Calculated properties

Cd2MgSTeSe in #15; r2SCAN meta-GGA; mean distance from Se to its 6 nearest neighbours 2.863 Å; mean distance from Te to its 6 nearest neighbours 2.948 Å